Calculations on BaSr4In [P4/mmm] with r2SCAN yield a magnetic moment of 0.00 μB/formula unit. Calculations on La3V5SiO14 [P1] with PBE+U (remark: another spin order may be lower) yield a magnetic moment of 10.01 μB per formula unit. Calculations on AgCl4Ni [P2/m, no. 10] with r²SCAN+U+rVV10 yield a total spin moment per formula unit of 0.00 μB. Calculations on NiPd2Rh2 [P-3m1, no. 164] with r2SCAN yield a total spin moment of 3.40 μB/formula unit. With r²SCANh, we obtain for HHfNO [Pnma, no. 62] a total magnetic moment per formula unit of 0.00 μB. Calculations on H2Hf3S2 [I41/acd, no. 142] with r2SCAN yield a total spin moment of 0.00 μB/formula unit. Calculations on LaMgY2 [P4/mmm, no. 123] with r2SCAN yield a magnetic moment per formula unit of 0.00 μB. With r²SCAN+rVV10, we obtain for As2Au3Rb3 [R-3m, no. 166] a net moment per formula unit of 0.00 μB. With LDA, we obtain for FeCoIn [I4mm] (remark: another spin order may be lower) a magnetic moment per formula unit of 3.70 μB. With r2SCAN, we obtain for PdSO4 [C2/c] a net magnetic moment of 0.00 μB/formula unit. With r²SCAN+rVV10, we obtain for Br3F2Nb [I-4, no. 82] a net magnetic moment of 0.00 μB per formula unit. Calculations on Sc3MnS4 [Pm-3m] with PBEsol (remark: another spin order may be lower) yield a total spin moment per formula unit of 4.13 μB. With r²SCAN+rVV10, we obtain for NiTe [P4/nmm, no. 129] a magnetic moment of 0.00 μB per formula unit. Calculations on ZrBrClF [P21/m] with rev-vdW-DF2 yield a net magnetic moment of 0.00 μB per formula unit. Calculations on VPt2Te6 [C2/m] with LDA (remark: another spin order may be lower) yield a magnetic moment of 1.88 μB/formula unit. With r2SCAN, we obtain for Eu2ScNbO7 [Imma] a magnetic moment of 12.00 μB per formula unit. Calculations on CuMnO3 [P-1, no. 2] with r²SCAN+U yield a net magnetic moment of 2.0 μB/formula unit. With r2SCAN, we obtain for B2BaC2 [I4/mcm, no. 140] a total magnetic moment of 0.00 μB per formula unit. With PBEsol, we obtain for CoFe2Sn [F-43m, no. 216] a magnetic moment of 5.27 μB per formula unit. Calculations on Ba3O7Ru2 [I4/mmm, no. 139] with LDA (remark: doubtful) yield a magnetic moment per formula unit of 0.22 μB. Calculations on MnS2 [R-3m, no. 166] with LDA (remark: other calculations of this phase find no net moment) yield a net magnetic moment of 2.85 μB per formula unit. Calculations on B2C3Th7 [P2/m, no. 10] with r2SCAN yield a net moment per formula unit of 0.00 μB. With r2SCAN, we obtain for CaIrO4 [Pbcn, no. 60] a net magnetic moment of 0.00 μB per formula unit. With r2SCAN, we obtain for F5K2Sb [Cmcm, no. 63] a net moment of 0.00 μB/formula unit.